Calculated properties

| Compound | Symmetry | Case | Functional | Result |
|---|---|---|---|---|
| orthorhombic Rb3Fe2S4 | Pnma | at 300 kelvin | r2SCAN+rVV10 | lattice thermal conductivity 0.86 W/m-K; phonon thermal conductivity of the isotopically pure crystal 0.87 W/m-K; κph with boundary scattering for 100 nm grains 0.69 W/m-K; phonon thermal diffusivity Dph 0.59 mm²/s; constant-volume heat capacity 1.45 MJ/(m³ K); mode-heat-capacity-weighted average anharmonic linewidth as a percentage of frequency 3.2 |
| monoclinic AgGeO(AsO4) | C2/c | at 300 kelvin | r²SCAN | lattice thermal conductivity 3.4 W/m-K; phonon thermal conductivity of the isotopically pure crystal 3.4 W/m-K; κph with boundary scattering for 100 nm grains 2.8 W/m-K; phonon thermal diffusivity Dph 1.3 mm²/s; constant-volume heat capacity 2.69 MJ/(m³ K); mode-heat-capacity-weighted average anharmonic linewidth as a percentage of frequency 2.6 |
| rhombohedral dysprosium aluminum borate | R32 | at 600 kelvin | r²SCAN | κ_lat (a axis) 5.3 W/m-K; lattice contribution to the b-axis thermal conductivity 5.3 W/m-K; LTC along the c-axis 5.1 W/m-K |
| Mg3Te2Se | Cc | at 300 K | r2SCAN+rVV10 | lattice thermal conductivity 8.6 W/m-K; phonon thermal conductivity of the isotopically pure crystal 8.9 W/m-K; κph with boundary scattering for 100 nm grains 4.1 W/m-K; phonon thermal diffusivity Dph 6.8 mm²/s; constant-volume heat capacity 1.26 MJ/(m³ K); mode-heat-capacity-weighted average anharmonic linewidth as a percentage of frequency 0.77 |